Computed values

Compound  Space group  Functional  Remark  Formation energy [eV per atom]  measured
TaTi2W3  Amm2  r2SCAN+SOC  -  0.0  -
HfZr7O4  Cm  r2SCAN+rVV10  -  -2.0  -
Rb3Mn4F12  Im-3m  r2SCAN+U  -  -3.0  -
La4BiSbTe2  P2/m  r2SCAN+rVV10  -  -1.7  -
SrNi4Sb12  Im-3  r²SCAN  -  -0.2  -
NaSr2OsO6  P21/c  r²SCAN  -  -2.2  -
C15H16N5O3  P-1  r2SCAN+rVV10  -  -0.1  -
CsYS4  P4/nbm  r2SCAN+rVV10  -  -1.5  -
Rb3Ce3ZrS8  R-3m  r2SCAN+rVV10  -  -2.1  -
2H-NbSe2  P63/mmc  BEEF-vdW  -  -0.8  -
WMoSi4  P4/mmm  r²SCAN  -  -0.4  -
Cr2O3  R-3c  r2SCAN+U  -  -2.4  formation enthalpy = -1128.4 kJ/mol (hexagonal, 298 K)
YLuSb  P4/nmm  GGA-PBEsol  -  -0.9  -
Y4AuN3  R-3m  GGA-PBEsol  -  -1.5  -
BaCaAg2Zn2  P-3m1  r²SCAN  -  -0.3  -
LiYSiO4  Pnma  r²SCAN  -  -3.3  -
Cr4O(PO4)2  P21/c  r2SCAN+U  -  -2.2  -
NaTlFe2O4  C2  r²SCAN  doubtful: it relaxed to a cell whose proportions differ from the given one's by over 8%  -1.4  -
LuTi2Ga4  I4/mmm  r2SCAN+SOC  -  -0.6  -
TiIr6Ga5  Immm  r²SCAN  -  -0.6  -
Mg2GaSi  Amm2  r²SCAN  -  -0.1  -
Nb4InGaC2  P-6m2  r²SCAN  -  -0.6  -
BaAu5  P6/mmm  r²SCAN  -  -0.5  -
CsGdTeS  P-6m2  r2SCAN+rVV10  -  -1.9  -